r²SCAN+U gives O10PuU4 (R-3m) a calculated electronic band gap of 0.00 eV.